Computed values

[PET-OMat-S (machine-learned potential)] Lu2MnNi2 (Immm): bulk modulus K = 82 GPa
[spin-polarised G₀W₀@r2SCAN (with r2SCAN+U's spin-orbit coupling added)] NiPdO3 (R-3), start: r²SCAN: r2SCAN+G0W0 band gap with SOC = 1.99 eV, conduction band edge spin splitting (r2SCAN+G0W0 with SOC) = 0.00 eV, E(lowest empty d) − E_CBM (G₀W₀/r²SCAN + SOC) = 0.00 eV
[r²SCAN] CaScGa2Al2 (P-3m1): plasma frequency = 4.15 eV, Fermi-surface rms average of v_F = 5.17 ×10⁵ m/s, ρ·λ = 16.1 ×10⁻¹⁶ Ω m², minimum plasma frequency = 4.12 eV, largest intraband plasma frequency = 4.23 eV, electrical resistivity times electron mean free path (ρ·λ) for transport along the best axis = 15.2 ×10⁻¹⁶ Ω m²
[r²SCAN] SrCu3Se3 (R-3): density of electronic states at ε_F = 0.57 per eV per atom
[r²SCAN] TmNiGa4 (Cmcm, #63), (100) facet, TmNiGa4 termination above TmNiGa4: mean of the two principal surface stresses (tension positive) = 2.5 N/m
[HSE12s] IrAl7 (Pmmm, #47): average volume per atom = 15 Å^3/atom
[HSE06] wurtzite Si0.5Ge0.5 (P63mc, #186), [11-20]–[0001] shear strain: +2.4%: frequency of the lowest Γ-point optical mode (negative values denote imaginary frequencies) = 76.95 cm^-1
[r²SCAN] Pd5GeAs (P4/mmm, #123): abs(C_Q) for As = 1.17 MHz, highest nuclear quadrupole resonance frequency of arsenic = 0.585 MHz
[r2SCAN+rVV10] Bi2GeSe4 (R3m): electron mass m* in the basal (ab) plane = 0.28 m₀, electron effective mass along the c axis = 7.6 m₀
[r2SCAN+U] Cs2VW3O12 (R-3m, #166): hull distance = 9 meV atom⁻¹, density = 6.57 g/cm3
[r²SCAN] La2Ni4Ge3Sb (P-4m2, #115): free-carrier plasma energy without interband screening = 4.09 eV, minimum Drude plasma frequency over polarization directions = 3.01 eV, lowest volume plasmon energy E_p = 14.98 eV, α_s (opaque sample) = 46 %, daylight transmission at 10 nm thickness = 34 %, bandwidth of hyperbolic dispersion = 0.00 eV
[r²SCAN] BaCa2Zn2Ge2 (R-3m, #166): PDOS(E_F) of barium 5d orbitals per eV per atom of Ba = 0.98, PDOS(E_F) of calcium 3d orbitals per eV per atom of Ca = 0.28, PDOS(E_F) of zinc 3d orbitals per eV per atom of Zn = 0.009, PDOS(E_F) of germanium 4s orbitals per eV per atom of Ge = 0.039, PDOS(E_F) of germanium 4p orbitals per eV per atom of Ge = 0.17